{"formula": "SrLaMgTaO6", "sg": "Pc", "case": "Co on Mg's site", "xc": "r2SCAN with HSE06 band edges", "remark": "further charges may be stable", "(+3/+2) level relative to the valence band maximum [eV]": 0.87, "(+3/+2) level's depth below the conduction band minimum [eV]": 4.93, "(+2/+1) level relative to the valence band maximum [eV]": 1.44, "(+2/+1) level's depth below the conduction band minimum [eV]": 4.36, "(+1/0) level relative to the valence band maximum [eV]": 2.41, "donor ionization energy (+1/0) [eV]": 3.39}
{"formula": "amorphous Si2N2O", "case": "Pb on Si's site, mean over sites", "xc": "HSE", "remark": "this method failed its lab check in oxides; a learned potential made the glass; the carrier often lies away from the defect", "(+1/0) level relative to the valence band maximum [eV]": 0.25, "donor ionization energy (+1/0) [eV]": 4.43}
{"formula": "amorphous Si3N4", "case": "Na incorporated on the Si site (NaSi), site-to-site average", "xc": "HSE", "remark": "this method failed its lab check in oxides; a learned potential made the glass", "(-1/-2) level relative to the valence band maximum [eV]": 2.09, "(-1/-2) level's depth below the conduction band minimum [eV]": 2.12, "(-2/-3) level relative to the valence band maximum [eV]": 2.25, "(-2/-3) level's depth below the conduction band minimum [eV]": 1.96, "(-1/-3) level relative to the valence band maximum [eV]": 2.17, "(-1/-3) level's depth below the conduction band minimum [eV]": 2.04}
{"formula": "wurtz-stannite HgCu2SiSe4", "case": "Se vacancy defect (VSe), 4b position, fractional coordinates 0.23, 0.16, 0.36", "xc": "DD-RSH-CAM", "(+2/0) level relative to the valence band maximum [eV]": 0.47, "(+2/0) level's depth below the conduction band minimum [eV]": 0.98, "acceptor ionization energy (0/-1) [eV]": 1.26, "(0/-1) level's depth below the conduction band minimum [eV]": 0.19}
{"formula": "amorphous La2O3", "case": "C incorporated on the O site (CO), site-to-site average", "xc": "r²SCAN", "remark": "the same calculation in HSE06 failed its lab check; a learned potential made the glass", "(+2/+1) level relative to the valence band maximum [eV]": 2.34, "(+1/0) level relative to the valence band maximum [eV]": 2.68, "acceptor ionization energy (0/-1) [eV]": 2.67, "(-1/-2) level relative to the valence band maximum [eV]": 2.61, "(+1/-1) level relative to the valence band maximum [eV]": 2.68, "(0/-2) level relative to the valence band maximum [eV]": 2.64}
{"formula": "MgCd2Te3", "sg": "Cc", "case": "Te vacancy, site 4a at 0.37 0.08 0.12", "xc": "DD-RSH-CAM", "remark": "further charges may be stable", "(+2/0) level relative to the valence band maximum [eV]": 1.40, "(+2/0) level's depth below the conduction band minimum [eV]": 1.24, "(0/-2) level relative to the valence band maximum [eV]": 2.24, "(0/-2) level's depth below the conduction band minimum [eV]": 0.39}
{"formula": "CuYOSe", "sg": "P4/nmm, tetragonal", "case": "Se vacancy defect (VSe)", "xc": "DD-RSH-CAM", "(+2/+1) level relative to the valence band maximum [eV]": 0.89, "(+2/+1) level's depth below the conduction band minimum [eV]": 2.12, "(+1/0) level relative to the valence band maximum [eV]": 0.92, "donor ionization energy (+1/0) [eV]": 2.09, "acceptor ionization energy (0/-1) [eV]": 2.57, "(0/-1) level's depth below the conduction band minimum [eV]": 0.44}
{"formula": "α-GaN", "case": "complex formed by Be incorporated on the Ga sublattice and Ca incorporated on the Ga sublattice (BeGa–CaGa)", "xc": "r²SCAN", "(-1/-2) level relative to the valence band maximum [eV]": 0.95}
{"formula": "ordered Ba0.5Ca0.5O", "sg": "Pnma, orthorhombic", "case": "Ce incorporated on the Ca sublattice (CeCa)", "xc": "HSE", "remark": "further charges may be stable", "(+2/+1) level relative to the valence band maximum [eV]": 2.20, "(+2/+1) level's depth below the conduction band minimum [eV]": 2.07, "(+1/0) level relative to the valence band maximum [eV]": 4.03, "donor ionization energy (+1/0) [eV]": 0.24}
{"formula": "BiAgP2Se6", "sg": "R-3, rhombohedral", "case": "H at an interstitial site (H_i)", "xc": "r2SCAN+rVV10 with HSE06 band edges", "(+1/-1) level relative to the valence band maximum [eV]": 0.89, "(+1/-1) level's depth below the conduction band minimum [eV]": 1.15}
{"formula": "ScBaRbSi3O9", "sg": "P2_1/c, monoclinic", "case": "Al incorporated on the Si sublattice (AlSi), atomic position 4e: 0.25, 0.75, 0.82", "xc": "DD-RSH-CAM", "remark": "further charges may be stable", "acceptor ionization energy (0/-1) [eV]": 2.96, "(0/-1) level's depth below the conduction band minimum [eV]": 5.76}
{"formula": "Zn2SeS", "sg": "P3m1", "case": "interstitial H", "xc": "DD-RSH-CAM", "(+1/-1) level relative to the valence band maximum [eV]": 2.17, "(+1/-1) level's depth below the conduction band minimum [eV]": 1.11}
{"formula": "WRb2O4", "sg": "C2/m, monoclinic", "case": "native Rb interstitial (Rb_i)", "xc": "DD-RSH-CAM", "remark": "further charges may be stable", "(+1/0) level relative to the valence band maximum [eV]": 7.37, "donor ionization energy (+1/0) [eV]": 1.37}
{"formula": "Sr2CaWO6", "sg": "I4/m", "case": "Sr on Ca's site", "xc": "r2SCAN with HSE06 band edges", "remark": "The perfect crystal gains by a distortion that a defect or a carrier set off in another calculation, so it is probably unstable at 0 K, and these numbers are for the undistorted form", "(+1/0) level relative to the valence band maximum [eV]": 1.25, "donor ionization energy (+1/0) [eV]": 3.28}
{"formula": "Ag2ZrSe2O6F2", "sg": "Cmce, orthorhombic", "case": "native O interstitial (O_i)", "xc": "HSE", "remark": "further charges may be stable", "(0/-2) level relative to the valence band maximum [eV]": 2.52, "(0/-2) level's depth below the conduction band minimum [eV]": 1.24}
{"formula": "Ca2NF", "sg": "Fd-3m", "case": "C on N's site", "xc": "HSE", "(+1/0) level relative to the valence band maximum [eV]": 1.06, "donor ionization energy (+1/0) [eV]": 1.93, "acceptor ionization energy (0/-1) [eV]": 2.06, "(0/-1) level's depth below the conduction band minimum [eV]": 0.94}
{"formula": "LiMg2InSe4", "sg": "Pmn21", "case": "Mg on In's site", "xc": "r2SCAN+rVV10 with HSE06 band edges", "remark": "further charges may be stable", "acceptor ionization energy (0/-1) [eV]": 0.82, "(0/-1) level's depth below the conduction band minimum [eV]": 2.28}
{"formula": "ordered Mg0.5Cd0.5O", "sg": "R-3m, rhombohedral", "case": "Al incorporated on the Mg sublattice (AlMg)", "xc": "HSE", "(+1/0) level relative to the valence band maximum [eV]": 2.92, "donor ionization energy (+1/0) [eV]": 0.02}
{"formula": "CaGa2Se4", "sg": "Fddd", "case": "Ga on Ca's site, site 8a at 0.12 0.12 0.12", "xc": "r2SCAN with HSE06 band edges", "(+1/0) level relative to the valence band maximum [eV]": 0.86, "donor ionization energy (+1/0) [eV]": 2.17, "acceptor ionization energy (0/-1) [eV]": 1.02, "(0/-1) level's depth below the conduction band minimum [eV]": 2.01}
{"formula": "ordered inverse spinel TiZn2O4", "case": "native O interstitial (O_i)", "xc": "r2SCAN with HSE06 band edges", "(+2/+1) level relative to the valence band maximum [eV]": 0.78, "(+2/+1) level's depth below the conduction band minimum [eV]": 3.38, "acceptor ionization energy (0/-1) [eV]": 2.65, "(0/-1) level's depth below the conduction band minimum [eV]": 1.51, "(-1/-2) level relative to the valence band maximum [eV]": 2.96, "(-1/-2) level's depth below the conduction band minimum [eV]": 1.20}
{"formula": "Ag2HgSnSe4", "sg": "Pmn21", "case": "Nd on Hg's site", "xc": "r2SCAN+rVV10 with HSE06 band edges", "remark": "4f levels left out", "(+1/0) level relative to the valence band maximum [eV]": 0.43, "donor ionization energy (+1/0) [eV]": 0.01}
{"formula": "orthorhombic Cu2BaSe2", "case": "Se vacancy defect (VSe), Wyckoff 4c, x = 0.34, y = 0.25, z = 0.46", "xc": "HSE", "(+2/0) level relative to the valence band maximum [eV]": 0.43, "(+2/0) level's depth below the conduction band minimum [eV]": 1.26, "acceptor ionization energy (0/-1) [eV]": 1.45, "(0/-1) level's depth below the conduction band minimum [eV]": 0.23}
{"formula": "ordered Hf0.5Zr0.5O2", "sg": "Pc, monoclinic", "case": "complex formed by Ta incorporated on the Hf sublattice and H at an interstitial site (Ta_Hf–H_i), ordered arrangement of the alloy atoms", "xc": "PBE0", "remark": "some electrons of Ta_Hf–H_i(-3) may be the host's own", "(-2/-3) level relative to the valence band maximum [eV]": 5.54}
{"formula": "3C-SiC", "case": "Mn incorporated on the Si sublattice (MnSi)", "xc": "HSE", "(+1/0) level relative to the valence band maximum [eV]": 1.16, "donor ionization energy (+1/0) [eV]": 1.07, "acceptor ionization energy (0/-1) [eV]": 1.64, "(0/-1) level's depth below the conduction band minimum [eV]": 0.59, "(-1/-2) level relative to the valence band maximum [eV]": 2.15, "(-1/-2) level's depth below the conduction band minimum [eV]": 0.08}
{"formula": "corundum-type In2O3", "sg": "R-3c, rhombohedral", "case": "native O interstitial (O_i)", "xc": "HSE", "(+2/+1) level relative to the valence band maximum [eV]": 0.09, "(+2/+1) level's depth below the conduction band minimum [eV]": 2.65, "(+1/0) level relative to the valence band maximum [eV]": 0.91, "donor ionization energy (+1/0) [eV]": 1.83}
{"formula": "paracelsian-type Ga2SrSi2O8", "case": "Si vacancy defect (VSi), atomic position 4e: 0.45, 0.7, 0.06", "xc": "r2SCAN with HSE06 band edges", "(+2/+1) level relative to the valence band maximum [eV]": 0.73, "(+2/+1) level's depth below the conduction band minimum [eV]": 5.24, "(+1/0) level relative to the valence band maximum [eV]": 1.95, "donor ionization energy (+1/0) [eV]": 4.01, "acceptor ionization energy (0/-1) [eV]": 2.96, "(0/-1) level's depth below the conduction band minimum [eV]": 3.01}
{"formula": "Ba4Ta2O9", "sg": "P63/m", "case": "interstitial H", "xc": "r2SCAN with HSE06 band edges", "(+1/-1) level relative to the valence band maximum [eV]": 3.44, "(+1/-1) level's depth below the conduction band minimum [eV]": 2.15}
{"formula": "Cs2SO4", "sg": "Pnma, orthorhombic", "case": "Cl incorporated on the O sublattice (ClO), Wyckoff 4c, x = 0.44, y = 0.25, z = 0.59", "xc": "HSE", "(+1/0) level relative to the valence band maximum [eV]": 3.25, "donor ionization energy (+1/0) [eV]": 3.77, "acceptor ionization energy (0/-1) [eV]": 3.55, "(0/-1) level's depth below the conduction band minimum [eV]": 3.47}
{"formula": "Pr5Si2O17Se3F", "sg": "P-1, triclinic", "case": "O vacancy defect (VO), 2i site at (0.35, 0.69, 0.32)", "xc": "DD-RSH-CAM", "remark": "further charges may be stable; 4f levels left out", "(+2/0) level relative to the valence band maximum [eV]": 4.51, "(+2/0) level's depth below the conduction band minimum [eV]": 2.67}
{"formula": "MgCd3O4", "sg": "Pmmm", "case": "Al on Mg's site", "xc": "HSE", "remark": "further charges may be stable", "(+1/0) level relative to the valence band maximum [eV]": 1.29, "donor ionization energy (+1/0) [eV]": 0.00}
{"formula": "Ta2Sb2S7", "sg": "Imm2, orthorhombic", "case": "As incorporated on the S sublattice (AsS), 4d position, fractional coordinates 0, 0.31, 0.18", "xc": "r2SCAN+rVV10 with HSE06 band edges", "acceptor ionization energy (0/-1) [eV]": 0.09, "(0/-1) level's depth below the conduction band minimum [eV]": 0.57}
{"formula": "In2CuAgS4", "sg": "I-42m, tetragonal", "case": "Sr incorporated on the Ag sublattice (SrAg)", "xc": "DD-RSH-CAM", "(+1/0) level relative to the valence band maximum [eV]": 1.49, "donor ionization energy (+1/0) [eV]": 0.01}